Computed values

HSE gives Li₃VO₄·8H₂O (P1) an optical dielectric constant of 2.31, a refractive index of 1.52, a n_max − n_min of 0.017, an electronic zero-frequency reflectivity R(0) of 0.043 and an electronic contribution to the polarizability of 19.8 Å³ per formula unit. r²SCAN predicts that Mg₄NbRh₅ (P4/mmm) (remark: metallic, and in good metals electrons carry most of the heat) has a Pugh's ductility index (B/G) of 2.09, a longitudinal wave velocity of 5.30 km/s, a transverse wave speed cT of 2.87 km/s, a mean sound velocity vm of 3.20 km/s, a Debye characteristic temperature of 385 K and a minimum lattice thermal conductivity of 1.0 W/mK. r²SCAN gives Cm (Fm3̄m) a mean atomic volume of 31 Å³ per atom. r²SCAN gives CaRh2Ge2 (I4/mmm) a main component Vzz of the EFG tensor at Ge of 4.42 ×10²¹ V/m², an asymmetry parameter of the electric field gradient at Ge of 0.00, a magnitude of e²qQ/h at the Ge site of 20.9 MHz and a frequency of the uppermost Ge NQR line of 3.49 MHz.